compound; space group; case; method; result
HfZrNi2Au2Al2; P3m1, no. 156; superlattice, 1/1 stacking; PET-OMat-S (machine-learned potential); Debye characteristic temperature from elastic data 303.6 K
ThCo2Ge2; I4/mmm, no. 139; -; DFT-r2SCAN; "ρ × λ (worst axis) 16.1 ×10⁻¹⁶ Ω m²; degree of spin polarization of the current 37 %"
BaZn3Sb3; P63/m, no. 176; -; r2SCAN+rVV10; "principal EFG component V_zz at the Ba site -5.39 ×10²¹ V/m²; (V_xx − V_yy)/V_zz at the Ba site 0.00; magnitude of the Ba quadrupole coupling constant 30.8 MHz; frequency of the uppermost Ba NQR line 15.4 MHz; principal EFG component V_zz at the Zn site 2.36 ×10²¹ V/m²; (V_xx − V_yy)/V_zz at the Zn site 0.49"
HfZr2Se6; P-3m1; at 600 K; r2SCAN+rVV10; "cubic force at classical thermal amplitudes (% of harmonic) 25; Γ_4ph as a percentage of Γ_total for heat-carrying phonons 11; percentage of κ_lat carried by phonon coherences 4"